* VLaOS$_2$ [Pnma], kelvin: 600: PBEsol+DMFT on the frontier bands at 600 K, paramagnetic calculated paramagnetic-state energy gap from dynamical mean-field theory applied to the frontier bands 0.00 eV, persistent on-site moment m$_{loc}$ with the frontier bands treated in DMFT 1.9 μ_B, instantaneous on-site magnetic moment along a single axis from dynamical mean-field theory applied to the frontier bands 1.98 μ_B